Calculated properties

## D024 Pd3Ti
PBE0 results
cell volume V (Z = 4): 234.7 Å³

## RhNi2Fe [#139]
r²SCAN results
unit cell volume (8 atoms): 94.96 Å³

## Ag2CuSbTe4 [I-42m]
r²SCAN results
unit cell volume (Z = 2): 500.4 Å³

## Ga2SeS4 [#12]
HSE06+D3(BJ) results
cell volume V (14 atoms): 294.1 Å³

## BiMg2Li2As [#115]
PBEsol+D3 results
volume of the conventional unit cell: 131.0 Å³
number of atoms in the cell: 6

## NiCuYBaO5 [#99]
PET-OMat-S (machine-learned potential) results
cell volume V: 115.5 Å³
number of atoms in the cell: 9

## sodium hydroxide (NaOH) [#148]
PBE results
volume of the conventional unit cell (hexagonal axes): 771.7 Å³
number of atoms in the cell: 54
volume per atom: 14.29 Å³

## dolomite-type BaSnB2O6
HSE06 results
cell volume V (hexagonal axes, Z = 3): 387.3 Å³

## Ca6Sr3Ba2 [#71]
r²SCAN results
cell volume V: 1135 Å³
number of formula units Z: 2

## Zr2HfGeO8 [#38]
PBEsol results
volume of the conventional unit cell (Z = 2): 260.4 Å³

## Fe5Co3B8 [Cm]
PBEsol results
volume of the conventional unit cell (32 atoms): 244.9 Å³

## LaLu5Ru2Rh2 [P4/mmm]
r²SCAN results
unit cell volume: 213.7 Å³
number of atoms in the cell: 10
volume per atom: 21.37 Å³

## InYBa [#129]
r²SCAN results
cell volume V: 226.5 Å³
number of formula units Z: 2
volume per atom: 37.75 Å³

## HgCuO2 [#14]
r²SCAN results
unit cell volume: 104.4 Å³
number of formula units Z: 2

## hexagonal Laves phase zirconium dialuminide
revTPSS results
unit cell volume (12 atoms): 209.0 Å³

## Tc2Os2Sr3O12 [#115]
r2SCAN+rVV10 results
cell volume (19 atoms): 237.7 Å³

## HoNiGe3 [Cmmm]
r²SCAN results
conventional cell volume: 352.6 Å³
number of atoms in the cell: 20

## PdOsSb [#216]
r2SCAN+SOC results
unit cell volume: 224.1 Å³
number of formula units Z: 4

## Ti3ZrMg4O12 [#2]
rigid-ion Morse (force field) results
volume of the unit cell (20 atoms): 209.3 Å³

## tungstic oxide (WO3) [#109]
r²SCAN results
unit cell volume: 548.5 Å³
number of formula units Z: 8

## wurtzite beryllium telluride
vdW-DF-C09 results
unit cell volume: 89.40 Å³
number of formula units Z: 2
volume per atom: 22.35 Å³

## GaIn3N4 [#6]
PBE results
unit cell volume: 119.6 Å³
number of formula units Z: 1

## Bi2Sr3O3Te3 [#160]
r2SCAN+rVV10 results
unit-cell volume (hexagonal axes): 881.4 Å³
number of atoms in the cell: 33

## Ir3Mn2Re [#123]
r²SCAN results
cell volume V: 166.6 Å³
number of atoms in the cell: 12
volume per atom: 13.88 Å³

## Al3Ga2P2Sb3 [#160]
PET-OMAD-S (machine-learned potential) results
unit-cell volume (hexagonal axes, 30 atoms): 753.4 Å³

## ZrBa2Se2S2 [#139]
vdW-DF3-opt2 results
cell volume (14 atoms): 401.4 Å³

## iridium(IV) sulfide (IrS2) [#62]
r²SCAN results
cell volume: 403.9 Å³
number of atoms in the cell: 24

## 3R-tungsten diselenide
LDA results
cell volume (hexagonal axes, Z = 3): 176.8 Å³
volume per atom: 19.65 Å³

## AlCdGeAs3 [#4]
r2SCAN+rVV10 results
unit cell volume: 578.6 Å³
number of formula units Z: 4

## Al2Na2Si2Te2Se5S [#1]
r2SCAN+rVV10 results
cell volume: 386.8 Å³
number of formula units Z: 1

## Sn2TiS3Se3 [#156]
LDA results
cell volume (9 atoms): 193.9 Å³

## Zr3Se2 [#139]
GFN1-xTB (tight binding) results
remark: doubtful: it relaxed to a cell whose proportions differ from the given one's by over 8%
unit cell volume: 243.0 Å³
number of atoms in the cell: 10